DFT results

crystal & symmetry & theory & remark & binding energy of the lowest direct exciton [eV] & energy of the lowest bright exciton [eV] & refractive index at 589 nm with excitons \\
\hline
LuTaO4 & C2/m & HSE06+BSE & doubtful & 0.782 & 5.069 & 2.049 \\